According to r²SCAN, Ba4TiSn3O12 in No. 123 has a unit cell volume (20 atoms) of 275.4 Å³.
At the r²SCAN+rVV10 level, Li7Y3Ag2P6 in No. 157 shows a unit cell volume (Z = 1) of 295.6 Å³.
According to PET-MAD-S 1.6 (machine-learned potential), MgZnSSe in No. 156 has a unit cell volume of 182.0 Å³ and a number of formula units Z of 2.
At the r²SCAN level, YSc4Zn5 in P4/mmm shows a unit cell volume of 192.7 Å³ and a number of formula units Z of 1.
At the GFN1-xTB (tight binding) level, SnSi3Ge4 in Amm2 shows a unit cell volume of 386.1 Å³ and a number of formula units Z of 2.
According to r²SCAN+rVV10, Tl4Ta2S11 in No. 2 has a unit cell volume (34 atoms) of 865.3 Å³.
According to r²SCAN, Bi3SnO7 in No. 20 has a unit cell volume (Z = 4) of 644.2 Å³.
According to MACE-MPA-0 (machine-learned potential), AgCu2Ga in No. 123 has a unit cell volume of 57.08 Å³ and a number of formula units Z of 1.